Computed values

trigonal Na5Fe4O9 [P-3m1] by r2SCAN+U (remark: the magnetic order is undecided) => saturation magnetic polarisation J_s 0.05 T, modulus of the electron spin polarization P(E_F) 13 %
tetragonal Fe3Ir2 [I4/mmm] by r²SCAN (remark: the magnetic order is undecided) => saturation magnetic polarisation J_s 2.00 T, modulus of the electron spin polarization P(E_F) 57 %, lowest energy among non-FM spin configurations, referenced to FM 0.1 meV per magnetic atom
triclinic cobaltous oxide [P1] by r2SCAN+U => saturation magnetic polarisation J_s 0.00 T
Gd2Ir11B7 [Pm] by r²SCAN => saturation magnetic polarisation J_s 0.00 T, modulus of the electron spin polarization P(E_F) 0.0 %, lowest energy among non-FM spin configurations, referenced to FM -1 meV per magnetic atom
rhombohedral Na4NiOF4 [R3m] by r2SCAN+U => saturation magnetic polarisation J_s 0.00 T, lowest energy among non-FM spin configurations, referenced to FM -18 meV per magnetic atom
double perovskite Sr2FeOsO6 by r2SCAN+U => saturation magnetic polarisation J_s 0.00 T
orthorhombic Na2FeO3 [Cmc2_1] by r²SCAN => saturation magnetic polarisation J_s 0.00 T, lowest energy among non-FM spin configurations, referenced to FM -82 meV per magnetic atom
MnNpF6 [Fm-3m] by r2SCAN+U => saturation magnetic polarisation J_s 0.00 T
triclinic Fe3TiO6 [P1] by r2SCAN+U => saturation magnetic polarisation J_s 0.99 T, lowest energy among non-FM spin configurations, referenced to FM -83.5 meV per magnetic atom
Co2VO4 [I41/amd] by r2SCAN+U => saturation magnetic polarisation J_s 0.79 T, lowest energy among non-FM spin configurations, referenced to FM -26 meV per magnetic atom [experimental value: Co2VO4 (spinel, Fd-3m): saturation moment per atom 0.03 μB]
monoclinic CaMn2O4 [P2_1/m] by r2SCAN+U+rVV10 => saturation magnetic polarisation J_s 0.00 T, lowest energy among non-FM spin configurations, referenced to FM -51 meV per magnetic atom
tetragonal Ba2HfReO6 [P4/mmm] by r²SCAN => saturation magnetic polarisation J_s 0.00 T